First-principles data

DFT (r2SCAN) run on Nb₆Mn₇ (R3̄m) finished: conventional cell volume (hexagonal axes) = 543.2 Å³, number of atoms in the cell = 39